AlN2P [P-4m2] by DFT-PBEsol => cell volume (Z = 2) 85.10 Å³
Ir4SnZn3 [I4/mmm] by SCAN+rVV10 => conventional cell volume (Z = 2) 222.9 Å³
HfGeW2O10 [Pmm2] by DFT-PBEsol => unit cell volume (Z = 1) 175.5 Å³
AsPSe3Y4 [P-6m2] by TPSS => unit cell volume 248.4 Å³, number of formula units Z 1, volume per atom 27.61 Å³
L21 Co2MnTi by DFT (r2SCAN) => conventional cell volume 200.0 Å³, number of formula units Z 4
zincblende MgSe by DFT-PBEsol => cell volume V (8 atoms) 209.2 Å³
AuGa [Pnma] by DFT (r2SCAN) => volume of the conventional unit cell 141.9 Å³, number of atoms in the cell 8, volume per atom 17.74 Å³
BiSiSn [Cm] by DFT (LDA) => unit cell volume (6 atoms) 145.8 Å³